YZn12/ZnO(10-10) stack | r2SCAN with HSE06 band edges (remark: this method failed its lab check) | E_c − E_F at the interface -0.31 eV | E_F − E_v at the interface 2.81 eV
MgO (magnesium monoxide) [P42/mnm] | r²SCAN | CBM effective mass 0.39 m_0
In3NAsSb [Cm] | MS1 | electronic density of states near the Fermi level (within about 0.4 eV) 0.171 states/eV per atom
AuRuY4 [C2/c] | r²SCAN | N(E_F) with SOC 0.86 per eV per atom